Simulation summary

## tetragonal O$_6$PbSrTiZr in I$\bar{4}$
DFT-LDA results
volume of the conventional unit cell (Z = 2): 251.2 Å³
volume per atom: 12.56 Å³

## rhombohedral Al$_5$As$_2$P$_3$ in R3m
GGA-PBE results
volume of the conventional unit cell (hexagonal axes): 656.8 Å³
number of atoms in the cell: 30

## GeWO5 in I4mm
GGA-PBE results
volume of the conventional unit cell (14 atoms): 235.0 Å³
volume per atom: 16.79 Å³

## monoclinic Cu$_3$Ga$_2$Ni in C2/m
r2SCAN meta-GGA results
volume of the conventional unit cell (Z = 4): 295.7 Å³
volume per atom: 12.32 Å³